Q: What does r²SCAN+rVV10 give for glassy Si$_{0.65}$B$_{0.35}$O$_{1.3}$N$_{0.35}$ (remark: a learned potential made the glass; the cells have voids)?
A: The longitudinal sound velocity v$_{l}$ is 6.09 km/s and the transverse sound velocity is 3.56 km/s.

Q: What does HSE06 give for Mg2V4O9 (C2/c)?
A: The theoretical E$_{g}$^dir is 1.09 eV.

Task: estimate the HSE06 result for a pair made of interstitial lithium and a silicon vacancy in α-quartz silica (remark: the atom fills the vacancy; v_Si–Li_i(-3) may not be converged).
Answer: (2-/3-) level relative to the valence band maximum 4.81 eV and (2-/3-) level's depth below the conduction band minimum 2.97 eV

Q: What does r²SCAN+rVV10 give for glassy SiO$_{2}$–Y$_{2}$O$_{3}$–Al$_{2}$O$_{3}$ (64.9 mol% SiO$_{2}$, 24.3 mol% Y$_{2}$O$_{3}$, 10.8 mol% Al$_{2}$O$_{3}$) (remark: a learned potential made the glass; this method failed its lab check; its conductivities tend to be low)?
A: The thermal conductivity (Allen-Feldman, 300 K) is 0.800 W/mK and the thermal diffusivity D at T = 300 K is 0.378 mm²/s.

Task: estimate the r²SCAN+rVV10 result for KBiHgBr6 (P312).
Answer: electron effective mass for density of states calculations 0.67 m_0, conduction-band effective DOS at 300 K 1.4e+19 cm^-3, energy difference between the first and second conduction bands 1.25 eV, m$_{h}$* 4.8 m_0, m*$_{DOS}$,h 9.1 m_0 and valence-band effective DOS at 300 K 6.8e+20 cm^-3

Task: estimate the r2SCAN result for the Sr-Mg-Ga compound SrMg$_{2}$Ga$_{2}$ (I4/mmm).
Answer: stiffness matrix element C$_{11}$ 82.9 GPa, stiffness matrix element C$_{12}$ 17.9 GPa, stiffness matrix element C$_{13}$ 30.6 GPa, stiffness matrix element C$_{33}$ 79.0 GPa, stiffness matrix element C$_{44}$ 35.9 GPa and stiffness matrix element C$_{66}$ 32.0 GPa

Q: What does vdW-DF2 give for the Mn-Fe-Pd compound Mn$_{3}$FePd$_{4}$ (P2/m) (+1% biaxial strain in the (001) plane, other dimensions held)?
A: The net magnetization is 1.96 μB per atom.

Q: What does r²SCAN+D3(BJ) give for GaSbSe$_{2}$Te (P3m1)?
A: The cell volume per atom is 25.9 Å^3/atom.

Q: What does r2SCAN give for the (20-1) surface of NaSbO(O2) (C2/m)?
A: The surface energy per unit area is 0.05 J/m^2.

Task: estimate the r²SCAN+rVV10 result for La$_{6}$P$_{2}$TeS$_{3}$ (C2/m).
Answer: real relative permittivity (n² − k²) at 633 nm 2.1 and Im(ε) at 633 nm 1.4

Task: estimate the HSE06 result for the magnesium mercury platinum silicide MgHgPt$_{3}$Si (R3m) (on the lattice of MgZnPt3Si).
Answer: theoretical band gap 0.00 eV

Task: estimate the r²SCAN+U result for the magnesium manganese oxide Mg$_{3}$MnO$_{4}$ (I4/mmm).
Answer: highest spin moment in any atom-centred sphere 4.16 μB